First-principles data

formula  space group  method  remark  calculated energy gap Eg in the insulating spin channel [eV]
CaPm3Mn4O12  Pm, monoclinic  r²SCAN+U  4f levels left out  4.08